Simulation summary

r²SCAN gives PrSi2 (I41/amd, no. 141) a maximum ρλ over the transport axes of 14.1 ×10⁻¹⁶ Ω m².
r²SCAN predicts that CaIn4 (C2/m, no. 12) has a maximum ρλ over the transport axes of 40.0 ×10⁻¹⁶ Ω m².
r²SCAN predicts that MnTa2V3 (R-3m, no. 166) has a maximum ρλ over the transport axes of 17.8 ×10⁻¹⁶ Ω m².
r²SCAN gives Au5Ba2In3 (Ibam, no. 72) a maximum ρλ over the transport axes of 28.3 ×10⁻¹⁶ Ω m².
r²SCAN gives V4MoRu (P4/mmm) a maximum ρλ over the transport axes of 15.3 ×10⁻¹⁶ Ω m².
r²SCAN gives Ba2LaCu6 (P6/mmm) a maximum ρλ over the transport axes of 18.2 ×10⁻¹⁶ Ω m².
r²SCAN predicts that CGaHf3N (P-3m1, no. 164) has a maximum ρλ over the transport axes of 62.9 ×10⁻¹⁶ Ω m².
r²SCAN predicts that AlZn (R-3m, no. 166) has a maximum ρλ over the transport axes of 7.64 ×10⁻¹⁶ Ω m².
r²SCAN gives AgCa2Y (P4mm, no. 99) a maximum ρλ over the transport axes of 26.5 ×10⁻¹⁶ Ω m² and a current spin polarisation P of 6 %.
r2SCAN+U predicts that FO11V6 (C2, no. 5) has a maximum ρλ over the transport axes of 97.3 ×10⁻¹⁶ Ω m² and a current spin polarisation P of 100 %.
r²SCAN gives Ir2TaTiY (I-4m2, no. 119) a maximum ρλ over the transport axes of 19.0 ×10⁻¹⁶ Ω m².
r²SCAN predicts that InPd2Ti (P4/mmm, no. 123) has a maximum ρλ over the transport axes of 30.0 ×10⁻¹⁶ Ω m².